## Cr (110)/CaWO4 (112) interface
r²SCAN+rVV10 results
remark: this method failed a lab check: a work of adhesion's change between two substrates
work of separation: 1.26 J/m²
work of adhesion (at most twice the metal's surface energy): 1.26 J/m²
contact angle: 127 degrees

## Fe3Mn (space group Pm-3n, No. 223)
r2SCAN meta-GGA results
plasma frequency: 2.89 eV
rms Fermi velocity: 3.38 ×10⁵ m/s
resistivity times mean free path: 21.9 ×10⁻¹⁶ Ω m²
spin polarisation of current: 31 %

## AlTlCs2Cl6 (space group P4/mmm, No. 123)
DFT (PBEsol) results
density of states within about 0.2 eV of the Fermi level: 0.113 states/eV per atom

## AgHfTeO6 (space group C2/c)
r2SCAN meta-GGA results
mean electron effective mass: 2.40 electron masses

## Ba2CPNBr2 (space group Cm)
HSE06 hybrid DFT results
onset of strong absorption (10 per μm): 3.805 eV
reflectance at 589 nm: 11.61 %
refractive index at 589 nm: 2.034
extinction coefficient at 589 nm: 0.000
refractive index at 193 nm: 2.050
extinction coefficient at 193 nm: 0.553

## Mg3Pd3Sn (space group Cmmm)
r2SCAN meta-GGA results
states at the Fermi level: 0.36 per eV per atom

## AuBiAs (space group P213), (001) surface, 13.1 Å film
PBEsol+D3(BJ) results
computed band gap: 0.00 eV

## PtRh3Y2Si4 (space group P-4m2, No. 115)
r2SCAN meta-GGA results
absorption of a small sphere in water (400 to 700 nm): 22 μm²/μm³
absorption of a small sphere in water (700 to 1350 nm): 6.4 μm²/μm³

## vanadium pentoxide (space group Cc, No. 9), conduction-band electrons
r²SCAN+SOC results
highest power factor over relaxation time (300 K): 6.4 ×10¹⁰ W/(m K² s)
highest power factor over relaxation time (600 K): 16 ×10¹⁰ W/(m K² s)
highest power factor over relaxation time (900 K): 21 ×10¹⁰ W/(m K² s)

## AlCuIrCa2 (space group Imm2, No. 44)
r2SCAN meta-GGA results
unscreened plasma energy of free electrons: 4.40 eV
least unscreened plasma energy over polarisations: 2.90 eV
lowest plasmon: 11.80 eV
plasmonic quality −ε1/ε2 at 633 nm: 0.07
sunlight absorbed by an opaque piece: 41 %
daylight through a 10 nm film: 36 %

## B20 CrGe (space group P213), +1.5% uniaxial strain along [111]
DFT (PBEsol) results
lattice constant a: 4.712 Å
density: 7.912 g/cm³
mean distance to the nearest neighbour: 2.384 Å
shortest distance from Cr to its first shell of neighbours: 2.378 Å
longest distance from Cr to its first shell of neighbours: 2.928 Å
mean transverse strain: -0.371 %
measured: unstrained CrGe (FeSi type (B20), P213): a = 4.789 Å

## NASICON-type Ti2P3O12
HSE06 hybrid DFT results
computed gap of one spin: 4.70 eV

## PdTe4 (space group Pmna, No. 53)
r²SCAN+rVV10 results
computed band gap with spin-orbit coupling: 0.00 eV

## ordered Ta2Mo0.5W2.5 (space group P4/mmm, No. 123)
MS1 results
formation energy: -0.11 eV per atom

## Cr3Mn5Li3O16 (space group Cm, No. 8)
r²SCAN+U results
nearest neighbours (Mn–O): 1.88 Å
nearest neighbours (Li–O): 1.91 Å
nearest neighbours (Cr–O): 1.97 Å

## CdBaSe2O6 (space group R-3, No. 148), lattice parameters set to BaSrSe2O6 values
r²SCAN+D3(BJ) results
computed band gap: 3.86 eV

## glassy Zn19.3In13.2Ga6.6Al4.8O56.1
r²SCAN with HSE06's shift results
remark: a learned potential made the glass
refractive index at 633 nm: 2.000

## zirconium monotelluride(11-20) slab (space group P-6m2, No. 187), outermost layer ZrTe, subsurface ZrTe
r2SCAN meta-GGA results
surface energy: 1.10 J/m²

## Au6Pd3Ti2 (space group C2/m, No. 12)
r2SCAN meta-GGA results
reflectance (450 nm): 63 %
reflectance (550 nm): 56 %
reflectance (633 nm): 53 %
reflectance (650 nm): 53 %

## Bi2SrBa2 (space group P-3m1, No. 164), 300 K
r²SCAN+rVV10 results
frequency below which heat is carried (50%): 24 cm-1
frequency below which heat is carried (90%): 68 cm-1

## AlIrZrBe (space group P-43m, No. 215)
r2SCAN meta-GGA results
reflectance at 589 nm: 43.88 %
refractive index at 589 nm: 4.064
extinction coefficient at 589 nm: 1.823
refractive index at 193 nm: 2.000
extinction coefficient at 193 nm: 2.717

## W2CuLaO8 (space group P-1, No. 2)
r²SCAN+SOC results
remark: The undoped crystal's own electrons and holes change the coefficient by 10 μV/K or more up to 10¹⁸ per cm³ at 900 K, and the second set's often at heavier doping and lower temperature too. Those values hang on the gap, and on giving electrons and holes the same relaxation time. r2SCAN usually makes a gap too narrow. HSE06 gives these bands a gap of 2.63 eV
undoped conductivity over relaxation time (best conducting, 900 K): 0.0010 ×10¹⁸ per Ω m s
undoped conductivity over relaxation time (second, 900 K): 0.00060 ×10¹⁸ per Ω m s
undoped conductivity over relaxation time (third, 900 K): 0.00047 ×10¹⁸ per Ω m s

## PbNa8O6 (space group R-3, No. 148)
r2SCAN meta-GGA results
distance to the next valence band: 0.00 eV

## silver niobate (space group R3c, No. 161)
r²SCAN shifted to the HSE06 gap results
refractive index at 589 nm (across c): 2.50
refractive index at 589 nm (along c): 2.37

## MgZn2Te3 (space group Cmc21), (010) surface, 11.4 Å film
HSE06 hybrid DFT results
surface energy: 0.33 J/m²

## Cs3YP2O8 (space group P21, No. 4), Zr replacing Y (ZrY), 2a (0.16, 0.15, 0.66), allowed μi giving the lowest defect ΔHf
r²SCAN with HSE06 band edges results
formation energy with Fermi level at valence band top (charge +1): -3.73 eV
formation energy with Fermi level at valence band top (charge 0): 1.48 eV
formation energy with Fermi level at valence band top (charge -1): 7.66 eV

## AuAl (space group P4/nmm), (001) surface, 5.3 Å film
r²SCAN+D4 results
remark: doubtful
density of states within about 0.2 eV of the Fermi level: 0.281 states/eV per atom

## CuAu-ordered CuGaS2 (space group P-4m2)
rVV10 results
lowest optical phonon at the zone centre (negative if imaginary): 76.17 cm⁻¹

## Y2IrCu (space group P21/m)
r2SCAN meta-GGA results
unscreened plasma energy of free electrons: 3.55 eV
least unscreened plasma energy over polarisations: 2.85 eV
sunlight absorbed by an opaque piece: 43 %
daylight through a 10 nm film: 26 %
mean interband ε2 from 800 to 2500 nm: 32

## HfZnN2 (space group P3m1, No. 156)
r²SCAN's bands fitted to HSE06's (with spin-orbit coupling) results
band gap of the bands used, in HSE06 with spin-orbit coupling: 3.31 eV

## Zn2MgN2 (space group P-3m1, No. 164), +1% biaxial strain parallel to (0001)
DFT (PBEsol) results
volume: 10.9 Å³ per atom

## amorphous Bi39Al21W10Te30 oxide
r²SCAN+rVV10 results
remark: a learned potential made the glass
Cahill-Pohl minimum thermal conductivity at 300 K: 0.58 W/(m K)
Cahill-Pohl minimum thermal conductivity at high temperature: 0.61 W/(m K)
longitudinal speed of sound: 3.20 km/s
transverse speed of sound: 1.81 km/s